r2SCAN run on TaVSi2As2 in P4mm finished: density of states at the Fermi energy including spin-orbit interaction = 0.22 per eV per atom
HSE06 + SOC run on Sr3ZnPtO6 in R-3c, electrons finished: (S²σ/τ)_max at room temperature = 14 ×10¹⁰ W/(m K² s), (S²σ/τ)_max at T = 600 K = 22 ×10¹⁰ W/(m K² s), (S²σ/τ)_max at T = 900 K = 25 ×10¹⁰ W/(m K² s)
r2SCAN run on NiIrP in F-43m finished: R(450 nm) = 42 %, R(550 nm) = 51 %, R(633 nm) = 60 %, R(650 nm) = 61 %
LDA run on HfTaTi2N4 in Cmmm finished: V/N = 10.0 Å^3/atom
HSE06 + SOC run on BaGeB2S6 in P1, holes finished: (S²σ/τ)_max at room temperature = 22 ×10¹⁰ W/(m K² s), (S²σ/τ)_max at T = 600 K = 27 ×10¹⁰ W/(m K² s), (S²σ/τ)_max at T = 900 K = 27 ×10¹⁰ W/(m K² s)
r2SCAN run on Cu3SnF8 in C222 finished: ρ = 4.46 g/cc
r2SCAN run on CuCrHfS4 in Imma finished: root-mean-square displacement of hafnium atoms along a at 298 K = 0.094 Å, b-axis RMS displacement of Hf at 298 K = 0.083 Å, u_rms,∥c(Hf, 298 K) = 0.095 Å, root-mean-square displacement of sulfur atoms along a at 298 K = 0.080 Å, b-axis RMS displacement of S at 298 K = 0.083 Å, u_rms,∥c(S, 298 K) = 0.085 Å
r²SCAN with HSE06 band edges run on monoclinic CaGe2O5, germanium vacancy, Wyckoff 4e, x = 0, y = 0.69, z = 0.25 finished: 0–0 transition energy for electron capture starting from charge state +1 = 2.63 eV, Franck–Condon shift for electron capture at charge +1 = 1.48 eV, average vibrational quantum for electron capture by a centre of charge +1 = 53 meV, Huang–Rhys factor (lower bound) for electron capture in the +1 charge state = 28.0, classical electron capture barrier for charge state +1 = 0.22 eV, photoluminescence peak energy for radiative recombination of a conduction-band electron with the defect in charge state +1 = 1.14 eV